Boltzmann equation in r2SCAN gives Cs2TlCuSiTe4 (P212121) (temperature: 300) a mean relative spectral width of the phonon modes at 300 K from Boltzmann transport theory at the r²SCAN level of 15.91 %.